First-principles data

Nd8Ti8O19Se9 in C2/m was studied in r2SCAN, where its formation enthalpy equals -2.98 eV/atom.
Within r2SCAN+rVV10, PbLa2Se4 in I-42d is found to have a formation enthalpy of -1.87 eV/atom.
GeTaCSn in Pmm2 was studied in PBE, where its formation enthalpy equals 0.55 eV/atom.
Li2Y3CuSn3 in Amm2 was studied in r2SCAN, where its formation enthalpy equals -0.71 eV/atom.
skutterudite iridium triphosphide was studied in r2SCAN, where its formation enthalpy equals -0.75 eV/atom.
Within LDA, AgAuS in Cmcm (remark: doubtful: it relaxed to a cell whose proportions differ from the given one's by over 8%) is found to have a formation enthalpy of 0.06 eV/atom.
Within r2SCAN, YbNiH3 in Pm-3m is found to have a formation enthalpy of -0.55 eV/atom.
Within r2SCAN, OsSbP in P21/c is found to have a formation enthalpy of -0.25 eV/atom.
cesium iodide in P-6m2 was studied in HSE06, where its formation enthalpy equals -1.67 eV/atom. Experiment gives CsI (Pm-3m) a formation enthalpy of -337 kJ/mol (298 K).
NbNi2Be3 in P6/mmm was studied in r2SCAN, where its formation enthalpy equals -0.38 eV/atom.
chalcopyrite BeGeP2 was studied in r2SCAN, where its formation enthalpy equals -0.34 eV/atom.
GaTaS2Se2 in Pm was studied in PBEsol (remark: doubtful: it includes the strain energy of another functional's geometry), where its formation enthalpy equals -0.66 eV/atom.
CsHoCdTe3 in Cmcm was studied in r2SCAN, where its formation enthalpy equals -1.30 eV/atom.
Within revTPSS, Ba2ZrPbO6 in Fm-3m is found to have a formation enthalpy of -2.56 eV/atom.
ThZrPt in F-43m was studied in r2SCAN, where its formation enthalpy equals -0.47 eV/atom.
Within r2SCAN+rVV10, chalcopyrite copper aluminum ditelluride is found to have a formation enthalpy of -0.40 eV/atom.